Simulation summary

Within r²SCAN, MgZn5BeAl10GeO24 [Cm] is found to have a conventional cell volume (Z = 2) of 784.6 Å³.
CaTiN2 [Pmmn] was studied in PET-OMAD-S (machine-learned potential), where its conventional cell volume equals 105.0 Å³ and its number of formula units Z equals 2.
SrAl2TiO6 [I-42m] was studied in PBEsol+U, where its conventional cell volume (20 atoms) equals 198.7 Å³ and its volume per atom equals 9.936 Å³.
Sn2Ge3SiC2 [Pm] was studied in r²SCAN, where its conventional cell volume equals 157.6 Å³ and its number of atoms in the cell equals 8.
Within LDA, In4O4SeS [P-6m2] is found to have a conventional cell volume (10 atoms) of 148.5 Å³ and a volume per atom of 14.85 Å³.
Cr7Ge [Pm-3] was studied in HISS, where its conventional cell volume (Z = 1) equals 90.17 Å³.
In4Sb3As [P-43m] was studied in GGA-PBE, where its conventional cell volume equals 277.7 Å³ and its number of formula units Z equals 1.
RuIrCuAg [P4mm] was studied in PET-OMat-S (machine-learned potential), where its conventional cell volume equals 58.24 Å³ and its number of formula units Z equals 1.
Sc3Ti2B4C2H2 [R-3m] was studied in r²SCAN, where its conventional cell volume (hexagonal axes) equals 383.4 Å³ and its number of formula units Z equals 3.
Within r²SCAN, In6AlPSb6 [Imm2] is found to have a conventional cell volume of 917.1 Å³ and a number of formula units Z of 2.
Within MACE-MPA-0 (machine-learned potential), Ti4CN [Cmmm] is found to have a conventional cell volume of 152.2 Å³ and a number of atoms in the cell of 12.
NaAuIn3Pb [Cmcm] was studied in revTPSS, where its conventional cell volume (Z = 4) equals 603.6 Å³.
Sn3Si3C4Ge2 [P3m1] was studied in r²SCAN+rVV10, where its conventional cell volume equals 200.6 Å³ and its number of formula units Z equals 1.
HfTeHBr [R3m] was studied in rev-vdW-DF2, where its conventional cell volume (hexagonal axes, Z = 3) equals 247.8 Å³.
Sr3ZrSn2O9 [P4/mmm] was studied in GGA-PBE, where its conventional cell volume (Z = 1) equals 214.8 Å³.
Within GGA-PBE, NdFeC2 [P41] is found to have a conventional cell volume (Z = 4) of 210.6 Å³.
Within vdW-DF-cx+U, MnS [I-4m2] is found to have a conventional cell volume (Z = 2) of 90.04 Å³.
Within optB88-vdW, La6AlInN2 [Fm-3m] is found to have a conventional cell volume (40 atoms) of 1093 Å³ and a volume per atom of 27.31 Å³.
CsLi5Bi2 [P3m1] was studied in B1WC, where its conventional cell volume equals 222.0 Å³ and its number of atoms in the cell equals 8.
Ag2Cd2I3Cl3 [Cm] was studied in GGA-PBEsol, where its conventional cell volume equals 582.9 Å³ and its number of formula units Z equals 2.
Within r²SCAN, V3WRe [I4mm] is found to have a conventional cell volume (10 atoms) of 139.1 Å³.
Within GGA-PBEsol, CsRbPbCd2Se4 [Cm] is found to have a conventional cell volume of 562.8 Å³ and a number of formula units Z of 2.
AuZn2Al6 [P-62m] was studied in r²SCAN+rVV10, where its conventional cell volume equals 146.0 Å³ and its number of atoms in the cell equals 9.
Within r²SCAN+rVV10, Zr2AsSe6 [C2/m] is found to have a conventional cell volume (Z = 2) of 457.7 Å³.
In7GaV8O28 [C2] was studied in r²SCAN+U, where its conventional cell volume equals 1156 Å³ and its number of atoms in the cell equals 88.
Ir2Rh4Al3Sn3 [Pmmm] was studied in PET-OMat-S (machine-learned potential), where its conventional cell volume (12 atoms) equals 186.7 Å³.
ScCuRhSi2 [F222] was studied in HSE, where its conventional cell volume (20 atoms) equals 298.8 Å³.
Mg2CuHg3O6 [C2/m] was studied in r²SCAN, where its conventional cell volume equals 319.2 Å³ and its number of atoms in the cell equals 24.
NaMo3S3 [P63/m] was studied in GGA-PBE, where its conventional cell volume equals 278.7 Å³ and its number of formula units Z equals 2.
Within r²SCAN, Cd2TaN3 [Cmc21] is found to have a conventional cell volume of 368.9 Å³, a number of atoms in the cell of 24 and a volume per atom of 15.37 Å³.
Cs3Co2Fe2O8 [C2] was studied in r²SCAN+U, where its conventional cell volume equals 573.3 Å³ and its number of formula units Z equals 2.
BVO (BiVO4) [Cmmm] was studied in PET-OMAD-S (machine-learned potential), where its conventional cell volume (Z = 2) equals 152.2 Å³ and its volume per atom equals 12.68 Å³.